Simulation summary

We ran r²SCAN on TlBa₂(OH)₇ (space group C2/c, #15) and found that its shear modulus G is 16.4 GPa, its E-modulus is 43.8 GPa, its Poisson's ratio is 0.33, its density is 4.89 g/cm^3, its bulk modulus −V(∂P/∂V) is 43.5 GPa and its A_U is 0.91.
We ran r²SCAN on D03 Mn₃Si and found that its shear modulus G is 83 GPa and its E-modulus is 217 GPa.
We ran r²SCAN on TiVRhAl (space group F4̄3m, #216) and found that its shear modulus G is 107 GPa, its E-modulus is 266 GPa, its Poisson's ratio is 0.24, its density is 6.54 g/cm^3, its bulk modulus −V(∂P/∂V) is 173 GPa and its A_U is 0.16.
When PtTe (space group P6₃/mmc, #194) is calculated with r2SCAN+rVV10, the shear modulus G is 15 GPa and the E-modulus is 44 GPa.
We ran r2SCAN+rVV10 on Sb₂F₇ (space group P2₁/m, #11) and found that its shear modulus G is 12.8 GPa, its E-modulus is 33.0 GPa, its Poisson's ratio is 0.29, its density is 4.70 g/cm^3, its bulk modulus −V(∂P/∂V) is 25.6 GPa and its A_U is 2.2.
We ran r²SCAN on HfZrGe₂Sb₂ (space group P4mm, #99) and found that its shear modulus G is 79.8 GPa, its E-modulus is 192 GPa, its Poisson's ratio is 0.20, its density is 8.70 g/cm^3, its bulk modulus −V(∂P/∂V) is 107 GPa and its A_U is 0.14.
When K3Pd8Hg (space group P63/mmc) is calculated with r²SCAN, the shear modulus G is 32 GPa and the E-modulus is 84 GPa.
We ran r²SCAN on CaLa₂MgCo (space group P4/mmm, #123) and found that its shear modulus G is 19.5 GPa, its E-modulus is 49.8 GPa, its Poisson's ratio is 0.28, its density is 4.39 g/cm^3, its bulk modulus −V(∂P/∂V) is 37.5 GPa and its A_U is 0.12.